Ce-Au-Zn compound CeAuZn (Pnma) by r2SCAN meta-GGA => energy above the convex hull 0.0 meV/atom, cohesive energy E$_{c}$ 3.64 eV per atom, Fermi-level density of states 0.58 per eV per atom, unrenormalised electronic heat capacity coefficient 4.08 mJ/(mol K²), density ρ 10.15 g/cc, formation energy per atom including spin-orbit coupling -0.705 eV per atom
Mn-Zn compound MnZn$_{2}$ (I4$_{1}$/amd) by r2SCAN meta-GGA => energy above the convex hull 20 meV/atom, cohesive energy E$_{c}$ 2.14 eV per atom, Fermi-level density of states 0.54 per eV per atom, unrenormalised electronic heat capacity coefficient 3.81 mJ/(mol K²), density ρ 7.39 g/cc
amorphous Ge23Sb11Se66 by r²SCAN+rVV10 (remark: a learned potential made the glass) => S$_{vib}$(300 K) 4.96 k_B per atom, zero-point energy 27.0 meV/atom
copper gold fluoride CuAuF$_{6}$ (R-3) by r2SCAN meta-GGA => heat capacity at constant volume (50 K) 33.6 J/(mol K), heat capacity at constant volume (100 K) 86.4 J/(mol K), heat capacity at constant volume (200 K) 147.2 J/(mol K), heat capacity at constant volume (298 K) 171.2 J/(mol K), heat capacity at constant volume (600 K) 192.0 J/(mol K), heat capacity at constant volume (1000 K) 196.8 J/(mol K)
Ag$_{2}$HgGeSe$_{4}$ (I-42m) by r²SCAN+rVV10 => energy above the convex hull 23 meV/atom, cohesive energy E$_{c}$ 2.96 eV per atom, Fermi-level density of states 0.003 per eV per atom, unrenormalised electronic heat capacity coefficient 0.056 mJ/(mol K²), density ρ 6.40 g/cc, formation energy per atom including spin-orbit coupling -0.220 eV per atom
Cr-Fe compound Cr$_{3}$Fe (Pm-3n) by r2SCAN meta-GGA => energy above the convex hull 302 meV/atom, cohesive energy E$_{c}$ 3.48 eV per atom, Fermi-level density of states 0.51 per eV per atom, unrenormalised electronic heat capacity coefficient 4.84 mJ/(mol K²), density ρ 7.29 g/cc
Ta-V-Ir compound TaVIr$_{10}$ (C2/m) by PBEsol+DMFT => coefficient of the T-linear term in the electronic heat capacity 19.13 mJ/(mol K²)
AsP (P-3m1) by r²SCAN+rVV10 => energy above the convex hull 70 meV/atom, cohesive energy E$_{c}$ 3.23 eV per atom, Fermi-level density of states 0.06 per eV per atom, unrenormalised electronic heat capacity coefficient 0.28 mJ/(mol K²), density ρ 3.73 g/cc